## CN2NbTi2 (I4/mmm)
DFT (PBEsol) results
density of states within about 0.2 eV of the Fermi energy: 0.342 states/eV per atom
shear modulus (VRH average): 207.2 GPa
Young's modulus (Voigt–Reuss–Hill average): 506.6 GPa
single-crystal elastic constant C11: 564.3 GPa
single-crystal elastic constant C12: 230.4 GPa
single-crystal elastic constant C13: 114.4 GPa

## Cl6In2Ti (Fm-3m)
DFT (PBE) results
computed band gap: 1.59 eV